LuOs₂Si [R3̄m, No. 166] by DFT (PBE) -> ΔHf -0.43 eV atom⁻¹
Cs₃InSn₄ [Cmcm, No. 63] by DFT (r2SCAN) -> ΔHf -0.31 eV atom⁻¹
K₃CoO₂(O₂) [Pmmm, No. 47] by r2SCAN+U -> ΔHf -1.17 eV atom⁻¹
RbCu₂S₂ [Pnnm, No. 58] by rev-vdW-DF2 -> ΔHf -0.55 eV atom⁻¹
Hf₆OsAl₂ [P6̄2m, No. 189] by DFT (r2SCAN) -> ΔHf -0.36 eV atom⁻¹
Pt4GeSi3 [Pm] by MACE-MPA-0 (machine-learned potential) -> ΔHf -0.64 eV atom⁻¹
Pr2Hf4O11 [C2] by DFT (PBE) -> ΔHf -3.35 eV atom⁻¹
AuGa2 [Fm-3m] by PET-MAD-S 1.6 (machine-learned potential) -> ΔHf -0.24 eV atom⁻¹